{"compound": "Ca2 O6 Ti1 W1", "space_group": "P2_1/c", "system": "neutral missing O atom, at the O-rich extreme", "method": "r2SCAN+U", "energy of formation [eV]": 5.8}
{"compound": "Ca2PH", "space_group": "P-3m1", "method": "GGA-PBEsol", "remark": "doubtful", "ε_∞ (isotropic average)": 6.747, "isotropically averaged refractive index n(λ → ∞)": 2.598}
{"compound": "Ca4 O6 Rh1", "space_group": "R-3c", "system": "evaluated at temperature T = 300 K", "method": "r²SCAN", "frequency at 50% cumulative lattice thermal conductivity for 100 nm grains [cm^-1]": 97, "frequency at 90% cumulative lattice thermal conductivity for 100 nm grains [cm^-1]": 278}
{"compound": "CsPdI2Br6", "space_group": "C2", "method": "r2SCAN+rVV10", "density-of-states mass of conduction electrons [m0]": 2.4, "conduction-band effective DOS at 300 K [per cm³]": 9.1e+19, "spacing of the two lowest conduction bands in the spin channel of the CBM [eV]": 0.08, "hole effective mass m_h* [m0]": 8.4, "hole density-of-states effective mass [m0]": 7.8, "effective density of states for holes at T = 300 K [per cm³]": 5.5e+20}
{"compound": "As1 O1 Y1 Zn1", "space_group": "P4/nmm", "system": "missing As atom", "method": "DD-RSH-CAM", "remark": "further charges may be stable", "trap level E_t − E_v (−/+) [eV]": 1.34, "trap depth E_c − E_t (−/+) [eV]": 0.51, "trap level E_t − E_v (2−/−) [eV]": 1.57, "trap depth E_c − E_t (2−/−) [eV]": 0.29, "trap level E_t − E_v (3−/2−) [eV]": 1.67, "trap depth E_c − E_t (3−/2−) [eV]": 0.19}
{"compound": "Pd12 Sb3 Sn1", "space_group": "P4/mmm", "method": "r²SCAN", "Im ε_inter at ħω = 3 eV": 12, "Im ε_inter at ħω = 5 eV": 6.9}
{"compound": "Nb1 Pd9 Y2", "space_group": "P4/mmm", "method": "r²SCAN", "EFG tensor eigenvalue V_zz for Y [×10²¹ V/m²]": 0.40, "Y quadrupolar asymmetry parameter η_Q": 0.00, "EFG tensor eigenvalue V_zz for Nb [×10²¹ V/m²]": -2.36, "Nb quadrupolar asymmetry parameter η_Q": 0.00, "magnitude of e²qQ/h at the Nb site [MHz]": 18.3, "highest nuclear quadrupole resonance frequency of niobium [MHz]": 3.04}
{"compound": "double perovskite Ba2InSbO6", "system": "Sb-site Si", "method": "HSE06", "trap level E_t − E_v (−/0) [eV]": 1.15, "trap depth E_c − E_t (−/0) [eV]": 1.47}
{"compound": "crystalline Mo3Be/a-ZrO2 interface, with 7 interfacial O atoms per nm²", "method": "r2SCAN with HSE06 band edges", "remark": "a learned potential made the glass; doubtful", "p-type SBH [eV]": 3.629}
{"compound": "low clinoenstatite MgSiO3", "system": "hole transport", "method": "HSE06 + spin-orbit coupling", "remark": "The holes are so heavy that they may hop rather than move in bands, which the calculation assumes", "S at carrier concentration 1e+18 cm⁻³ and T = 300 K [μV/K]": 703, "S at carrier concentration 1e+19 cm⁻³ and T = 300 K [μV/K]": 505, "S at carrier concentration 1e+20 cm⁻³ and T = 300 K [μV/K]": 307, "S at carrier concentration 1e+21 cm⁻³ and T = 300 K [μV/K]": 122}
{"compound": "F5 Mn6 O7", "space_group": "P1", "method": "r2SCAN+U", "E_above_hull [meV/atom]": 54, "density [g cm⁻³]": 4.68}
{"compound": "C2 Nb1 V2", "space_group": "R-3m", "method": "r²SCAN", "reflectivity for light of wavelength 450 nm [%]": 53, "reflectivity for light of wavelength 550 nm [%]": 54, "reflectivity for light of wavelength 633 nm [%]": 56, "reflectivity for light of wavelength 650 nm [%]": 56}
{"compound": "α-PbO2-type SnO2", "space_group": "Pbcn", "system": "O-site F", "method": "HSE06", "trap level E_t − E_v (0/+) [eV]": 3.11, "trap depth E_c − E_t (0/+) [eV]": 0.02}
{"compound": "K3 N6 Np1 Pa2", "space_group": "C2/m", "method": "r²SCAN", "cohesive energy (E_coh) [eV/atom]": 5.32, "density [g cm⁻³]": 7.06, "SOC-corrected formation energy [eV/atom]": -1.317}
{"compound": "Bi1 Cd1 F1 Sr1", "space_group": "P4/nmm", "system": "+2% axial strain along [110] at fixed cross-section", "method": "GGA-PBEsol", "calculated min. direct gap [eV]": 0.340}
{"compound": "Gd1 Hf4 La3 O14", "space_group": "R-3m", "method": "r²SCAN", "in-plane (ab) hole effective mass [m0]": 1.6, "c-axis hole effective mass [m0]": 1.7}
{"compound": "cubic hafnium carbide (100)/cubic lanthanum monotelluride (100)", "method": "r2SCAN+rVV10", "ideal work of separation (W_sep) [J/m^2]": 1.23, "d_min (film–substrate) [angstrom]": 2.65, "interfacial contact potential [eV]": 1.36}
{"compound": "Eu1 K1 O6 Ra1 W1", "space_group": "F-43m", "method": "r²SCAN", "W 5d PDOS per atom integrated over occupied states": 3.0, "occupied W 5d band center relative to the valence band maximum [eV]": -4.19, "O 2p PDOS per atom integrated over occupied states": 5.0, "occupied O 2p band center relative to the valence band maximum [eV]": -2.20}
{"compound": "Nd12Re5C15", "space_group": "P-62m", "method": "r²SCAN", "spectral position of the reflectivity minimum [nm]": 580, "reflectivity at the dip [%]": 41}
{"compound": "In1 Pd3 Pt4", "space_group": "I4/mmm", "method": "r²SCAN", "intraband plasma frequency [eV]": 4.61, "v_F,rms [×10⁵ m/s]": 3.30, "ρ_0λ product [×10⁻¹⁶ Ω m²]": 9.80, "smallest intraband plasma frequency [eV]": 3.18, "ħω_p (max) [eV]": 5.17, "product of bulk resistivity and mean free path (ρ_0λ) along the optimal axis [×10⁻¹⁶ Ω m²]": 8.17}
{"compound": "Ce1 Cs2 Ho2 S6", "space_group": "C2/m", "method": "r2SCAN+rVV10", "remark": "4f levels left out", "E_above_hull [meV/atom]": 16, "density [g cm⁻³]": 4.53}
{"compound": "Ba1 Cl8 Fe2", "space_group": "C2/c", "method": "r2SCAN+U+rVV10", "m_e* along b [m0]": 46}
{"compound": "monoclinic NaMnO2", "system": "evaluated at temperature T = 300 K", "method": "r2SCAN+U", "a-axis κ_ph within one 100 nm crystallite [W/mK]": 6.3, "grain-interior phonon thermal conductivity parallel to b at 100 nm grain size [W/mK]": 22, "grain-interior phonon thermal conductivity parallel to c at 100 nm grain size [W/mK]": 4.2}
{"compound": "AlSnS2", "space_group": "P3m1", "system": "119Sn Mössbauer spectrum", "method": "r2SCAN+rVV10", "isomer shift at Sn nuclei (CaSnO3 or SnO2 standard) [mm/s]": 3.10, "Sn quadrupole splitting [mm/s]": -0.02}